## MgTeO4 [P2_1/c, #14]
HSEsol results
volume of the conventional unit cell (12 atoms): 130.4 Å³
volume per atom: 10.87 Å³

## ScPb2AsO6 [Fm-3m]
DFT-PBE results
volume of the conventional unit cell: 506.1 Å³
number of atoms in the cell: 40
volume per atom: 12.65 Å³

## Heusler Co2MnTi
DFT-PBE results
volume of the conventional unit cell (16 atoms): 199.0 Å³

## GeSb [C2/m, #12]
r2SCAN+rVV10 results
volume of the conventional unit cell (Z = 12): 676.6 Å³
volume per atom: 28.19 Å³

## BaLi2SiS3Se [P1]
MACE-MPA-0 (machine-learned potential) results
volume of the conventional unit cell (Z = 1): 184.5 Å³
volume per atom: 23.06 Å³

## Hf2N2S [Immm, #71]
DFT-PBEsol results
volume of the conventional unit cell (Z = 2): 161.9 Å³

## Mn6FeO8 [C2/m]
PBE+U results
volume of the conventional unit cell (Z = 2): 437.1 Å³

## calcium thorium vanadium oxide CaThV2O8 [I-4, #82]
r2SCAN+U results
volume of the conventional unit cell: 1514 Å³
number of formula units Z: 10

## TiGeO4 [P6_3mc, #186]
PET-OMat-S (machine-learned potential) results
volume of the conventional unit cell (12 atoms): 277.7 Å³

## MnAl2 [P4/mmm]
PET-OMat-S (machine-learned potential) results
volume of the conventional unit cell (Z = 1): 48.02 Å³

## TaSbO5 [Pm, #6]
DFT-PBE results
remark: doubtful
volume of the conventional unit cell (Z = 1): 101.6 Å³

## CdGa4Sb4Se [R3m, #160]
DFT (r2SCAN) results
volume of the conventional unit cell (hexagonal axes, Z = 3): 866.5 Å³